Computed values

* tetragonal Ca2TiNi3As4 (No. 115): DFT (r2SCAN) abs(C_Q) for Ti 5.34 MHz, highest nuclear quadrupole resonance frequency of titanium 1.14 MHz
* tetragonal Cs2TiI5Br (No. 107): r2SCAN+rVV10 abs(C_Q) for Ti 6.91 MHz, highest nuclear quadrupole resonance frequency of titanium 1.48 MHz, principal EFG component V_zz at the Br site 15.9 ×10²¹ V/m², quadrupole asymmetry parameter for bromine 0.00, abs(C_Q) for Br 119 MHz, highest nuclear quadrupole resonance frequency of bromine 59.3 MHz
* CuZnGe2O6 (C2/c): r2SCAN+U abs(C_Q) for Zn 30.9 MHz, highest nuclear quadrupole resonance frequency of zinc 9.22 MHz, principal EFG component V_zz at the Ge site -7.97 ×10²¹ V/m², quadrupole asymmetry parameter for germanium 0.39, abs(C_Q) for Ge 37.8 MHz, highest nuclear quadrupole resonance frequency of germanium 6.22 MHz
* tetragonal ScMn4Ge6 (No. 121): DFT (r2SCAN) abs(C_Q) for Mn 39.4 MHz, highest nuclear quadrupole resonance frequency of manganese 11.3 MHz